CuZrY4 (P4/mmm, no. 123); SevenNet-l3i5 (machine-learned potential); cell volume 162.9 Å³; number of formula units Z 1
Mn4Hf4P7 (I4/mmm, no. 139); PBE; unit-cell volume (Z = 4) 817.2 Å³
ScPt5Si (P4/mmm); r²SCAN+rVV10; volume of the conventional unit cell (7 atoms) 108.4 Å³
CaCdGa3 (I-4m2); LDA; volume of the conventional unit cell 197.4 Å³; number of atoms in the cell 10; volume per atom 19.74 Å³
B20 CoSi (P2_13, no. 198); r2SCAN; volume of the unit cell 84.22 Å³; number of atoms in the cell 8; volume per atom 10.53 Å³
In2SbBi (P4mm); PBE+D3(BJ); conventional cell volume (4 atoms) 114.0 Å³
Cu7Pt (Fm-3m, no. 225); r2SCAN; unit cell volume (Z = 4) 385.0 Å³; volume per atom 12.03 Å³
SbGaS2Se (Cmc2_1, no. 36); r²SCAN+D3(BJ); unit cell volume 503.8 Å³; number of atoms in the cell 20; volume per atom 25.19 Å³
BeMg3Te4 (P-43m, no. 215); LDA; volume of the conventional unit cell 236.0 Å³; number of atoms in the cell 8
CSi3 (Pmma, no. 51); PBEsol; unit cell volume 121.0 Å³; number of atoms in the cell 8
BaTlNaO3 (C2/c, no. 15); r2SCAN; volume of the unit cell (24 atoms) 390.5 Å³; volume per atom 16.27 Å³
Al2PdSr (P2_1/m, no. 11); r2SCAN; volume of the unit cell (Z = 2) 180.2 Å³
B2 CaCd (Pm-3m); PBEsol; unit cell volume (Z = 1) 53.71 Å³
Fe7Co (I4/mmm); vdW-DF2; cell volume 195.3 Å³; number of formula units Z 2
CrLi2NaF6 (R-3, no. 148); PBEsol; cell volume (hexagonal axes) 332.4 Å³; number of atoms in the cell 30
TaO2Cl (Cmcm, no. 63); r²SCAN+rVV10; unit cell volume 252.3 Å³; number of atoms in the cell 16; volume per atom 15.77 Å³